First-principles data

Task: estimate the PET-MAD-S 1.6+D3(BJ) (machine-learned potential) result for α-MgH2 (P42/mnm).
Answer: cell volume (Z = 2) 58.72 Å³

Task: estimate the r2SCAN meta-GGA result for SnSc₄C₂Sb (P6̄m2).
Answer: cell volume (8 atoms) 145.0 Å³ and volume per atom 18.12 Å³

Task: estimate the r2SCAN meta-GGA result for Al₂Nb₄BC (P312).
Answer: volume of the unit cell 357.4 Å³ and number of formula units Z 3

Q: What does HSE06 hybrid DFT give for GdScO3 (Pnma)?
A: The volume of the conventional unit cell (Z = 4) is 250.0 Å³.

Q: What does r2SCAN meta-GGA give for AgLiC₁₂ (P6/mmm) (remark: doubtful: it relaxed to a cell whose proportions differ from the given one's by over 8%)?
A: The volume of the conventional unit cell is 162.2 Å³, the number of atoms in the cell is 14 and the volume per atom is 11.58 Å³.

Task: estimate the r2SCAN meta-GGA result for VNa₃OS₃ (R3m).
Answer: cell volume V (hexagonal axes) 478.1 Å³, number of formula units Z 3 and volume per atom 19.92 Å³

Q: What does PBEsol+U give for BeCuAgCl4 (I-4)?
A: The unit cell volume (14 atoms) is 308.2 Å³ and the volume per atom is 22.01 Å³.

Q: What does DFT (PBE) give for Al₂CuNi (P4/mmm)?
A: The unit cell volume (Z = 1) is 50.73 Å³.

Task: estimate the r2SCAN meta-GGA result for Hg₂Ni₃S₂ (R3̄m).
Answer: cell volume V (hexagonal axes) 348.4 Å³ and number of formula units Z 3

Q: What does r²SCAN+rVV10 give for ZnCu₂SiO₄ (C2/m)?
A: The volume of the conventional unit cell is 163.8 Å³ and the number of formula units Z is 2.

Q: What does DFT (PBEsol) give for LiGaSi (P63/mmc)?
A: The cell volume V (6 atoms) is 107.5 Å³.

Q: What does LAK give for TiSe₂ (P2₁/c)?
A: The volume of the conventional unit cell (12 atoms) is 264.3 Å³.

Task: estimate the r2SCAN meta-GGA result for Co3AlSi5 (C2/c).
Answer: cell volume V 463.0 Å³ and number of atoms in the cell 36

Q: What does optB86b-vdW give for Tl2Hg3S4 (C2/c)?
A: The cell volume V is 933.5 Å³ and the number of atoms in the cell is 36.

Q: What does HSE06+D3(BJ) give for WTaS₂Se₂ (P3m1)?
A: The cell volume V (6 atoms) is 111.7 Å³.

Q: What does HSE06 hybrid DFT give for BaLaAlO4 (Pnma)?
A: The volume of the unit cell (28 atoms) is 380.2 Å³.